r²SCAN run on zirconium ruthenium oxide Zr3RuO in Cmcm, (0 1 0)-oriented surface, terminated by 2 O over Zr and, on the other side, terminated by Zr over 2 Zr finished: surface energy γ̄ (mean of top and bottom surfaces) = 1.51 J/m^2, directionally averaged mean tensile surface stress f = -0.3 N/m
r²SCAN run on Cr-Co-Ru compound Cr2CoRu in Pmmm finished: DOS at EF = 1.24 per eV per atom
vdW-DF-cx run on VCo2Zn in Fm-3m finished: formation energy = -0.18 eV atom⁻¹
r²SCAN run on LaPdGa11 in C2/m finished: ħω_p = 5.55 eV, √⟨v_F²⟩ = 7.75 ×10⁵ m/s, ρ0 × λ = 13.3 ×10⁻¹⁶ Ω m², min. plasma freq. = 4.97 eV, plasma frequency along the direction where it is highest = 6.01 eV, ρλ product along the best axis = 11.9 ×10⁻¹⁶ Ω m²